{"compound": "Mg2RhSi", "space_group": "P6_3/mmc, No. 194", "method": "r²SCAN", "conventional cell volume (Z = 2) [Å³]": 133.4}
{"compound": "LaOSe", "space_group": "I4/mmm, No. 139", "method": "GGA-PBE", "conventional cell volume (12 atoms) [Å³]": 271.1, "volume per atom [Å³]": 22.59}
{"compound": "rock salt CaSe", "method": "PET-MAD-S 1.6 (machine-learned potential)", "conventional cell volume [Å³]": 210.0, "number of formula units Z": 4}
{"compound": "Au2BiInSbSn", "space_group": "P-4m2, No. 115", "method": "r²SCAN", "conventional cell volume [Å³]": 156.9, "number of atoms in the cell": 6}
{"compound": "GaGeSiV9", "space_group": "Pmm2, No. 25", "method": "r²SCAN", "conventional cell volume [Å³]": 316.1, "number of formula units Z": 2, "volume per atom [Å³]": 13.17}
{"compound": "BInPSb", "space_group": "P3m1, No. 156", "method": "PET-OMat-S (machine-learned potential)", "conventional cell volume (Z = 1) [Å³]": 89.10}
{"compound": "Mg4PbSeTe4", "space_group": "I4/mmm, No. 139", "method": "SCAN+rVV10", "conventional cell volume [Å³]": 531.8, "number of formula units Z": 2, "volume per atom [Å³]": 26.59}
{"compound": "O4SiZr", "space_group": "F-43m, No. 216", "method": "SevenNet-l3i5+D3(BJ) (machine-learned potential)", "conventional cell volume [Å³]": 574.1, "number of atoms in the cell": 24, "volume per atom [Å³]": 23.92}
{"compound": "C2TaZr", "space_group": "P3m1, No. 156", "method": "PET-OMat-S (machine-learned potential)", "conventional cell volume [Å³]": 144.7, "number of formula units Z": 3, "volume per atom [Å³]": 12.06}
{"compound": "spinel-type C4HgK2N4", "method": "optB86b-vdW", "conventional cell volume [Å³]": 2086, "number of atoms in the cell": 88, "volume per atom [Å³]": 23.70}
{"compound": "TiNbAl2", "space_group": "Pmmm", "method": "TPSS", "conventional cell volume [Å³]": 65.01, "number of formula units Z": 1}
{"compound": "Ag3AuIn8", "space_group": "Ibam, No. 72", "method": "PET-MAD-S 1.6 (machine-learned potential)", "conventional cell volume [Å³]": 1080, "number of atoms in the cell": 48}
{"compound": "AgHg2GaS2Se2", "space_group": "Cm", "method": "BEEF-vdW", "conventional cell volume (Z = 2) [Å³]": 437.3}
{"compound": "AsGa4In2P3Sb2", "space_group": "C2, No. 5", "method": "r²SCAN", "conventional cell volume (24 atoms) [Å³]": 603.5, "volume per atom [Å³]": 25.15}
{"compound": "PbZn3Se4", "space_group": "R3m", "method": "PET-OMAD-S (machine-learned potential)", "conventional cell volume (hexagonal axes) [Å³]": 611.6, "number of atoms in the cell": 24}
{"compound": "Cs2MnFe(CN)6", "space_group": "Fm-3m", "method": "r²SCAN", "conventional cell volume [Å³]": 1154, "number of formula units Z": 4, "volume per atom [Å³]": 18.03}
{"compound": "AsHNiSc", "space_group": "P3m1, No. 156", "method": "GGA-PBE", "conventional cell volume (Z = 1) [Å³]": 50.08, "volume per atom [Å³]": 12.52}
{"compound": "BiPtSe", "space_group": "P2_13, No. 198", "method": "r²SCAN", "conventional cell volume [Å³]": 275.2, "number of formula units Z": 4, "volume per atom [Å³]": 22.93}
{"compound": "AlB3N4", "space_group": "R3m, No. 160", "method": "r²SCAN", "conventional cell volume (hexagonal axes, 24 atoms) [Å³]": 168.0, "volume per atom [Å³]": 7.001}
{"compound": "CdTe2Zn", "space_group": "I-42d, No. 122", "method": "GGA-PBEsol", "conventional cell volume [Å³]": 495.6, "number of formula units Z": 4}
{"compound": "Al4H4S3Se", "space_group": "P1, No. 1", "method": "rVV10", "conventional cell volume (12 atoms) [Å³]": 234.8, "volume per atom [Å³]": 19.57}
{"compound": "Cu3MnN", "space_group": "Pm-3m, No. 221", "method": "GGA-PBEsol", "conventional cell volume [Å³]": 57.13, "number of formula units Z": 1}
{"compound": "GeIrY", "space_group": "Pnma, No. 62", "method": "r²SCAN", "conventional cell volume (Z = 4) [Å³]": 224.0}
{"compound": "Ir3P4RhS4", "space_group": "R3, No. 146", "method": "r²SCAN", "conventional cell volume (hexagonal axes) [Å³]": 546.1, "number of formula units Z": 3, "volume per atom [Å³]": 15.17}
{"compound": "Cu8Ga3", "space_group": "C2/m, No. 12", "method": "r²SCAN", "conventional cell volume (Z = 2) [Å³]": 269.1}
{"compound": "AlO6Sr2U", "space_group": "Fm-3m, No. 225", "method": "r2SCAN+U", "conventional cell volume (40 atoms) [Å³]": 528.0, "volume per atom [Å³]": 13.20}
{"compound": "Si3Ge5O16", "space_group": "P1", "method": "SevenNet-l3i5+D3(BJ) (machine-learned potential)", "conventional cell volume [Å³]": 305.2, "number of atoms in the cell": 24, "volume per atom [Å³]": 12.71}
{"compound": "InBiO4", "space_group": "Cmcm", "method": "MS-PBEl", "conventional cell volume [Å³]": 382.0, "number of formula units Z": 4, "volume per atom [Å³]": 15.91}
{"compound": "Be5CoNi3", "space_group": "I4mm, No. 107", "method": "r²SCAN", "conventional cell volume (Z = 2) [Å³]": 153.5, "volume per atom [Å³]": 8.530}
{"compound": "AgAuCa6In4", "space_group": "I4/mmm, No. 139", "method": "PET-OMat-S (machine-learned potential)", "remark": "doubtful: it relaxed to a cell whose proportions differ from the given one's by over 8%", "conventional cell volume [Å³]": 656.4, "number of formula units Z": 2}
{"compound": "Li15Mn7O24Sb", "space_group": "C2, No. 5", "method": "r2SCAN+U", "conventional cell volume (Z = 2) [Å³]": 807.5}
{"compound": "La3YO6", "space_group": "C2/m", "method": "r²SCAN", "conventional cell volume [Å³]": 628.0, "number of atoms in the cell": 40}